Formula; Symmetry; Theory; Result
Ag4 Au3; Immm, #71; EAM (force field); cell volume (Z = 2) 234.8 Å³
ZrP; Fm-3m; MS0; cell volume (Z = 4) 147.9 Å³